First-principles data

I4/mcm TlInSe2(110) on Pnma SrY2O4(100) by r2SCAN+rVV10 with HSE06 band edges => valence band lineup (film measured from the substrate) 1.56 eV, conduction band lineup (film measured from the substrate) -2.79 eV
TiO2(112) [I41/amd] on NaLuS2(10-14) [R-3m] by r2SCAN+rVV10 with HSE06 band edges => valence band lineup (film measured from the substrate) -2.06 eV, conduction band lineup (film measured from the substrate) -1.71 eV
SnO(001) [P4/nmm] on HfZrO4(001) [P-1] [baddeleyite (001)] by r2SCAN+rVV10 with HSE06 band edges => valence band lineup (film measured from the substrate) 3.12 eV, conduction band lineup (film measured from the substrate) -2.00 eV
Ca2Ga2O5(110) [Ima2] on RbLaO2(10-14) [R-3m] by r2SCAN+rVV10 with HSE06 band edges => valence band lineup (film measured from the substrate) -0.0407 eV, conduction band lineup (film measured from the substrate) -0.782 eV